Simulation summary

ThSnNSeI (Pmmn), (103) surface / r²SCAN / surface energy γ: 0.44 J m-2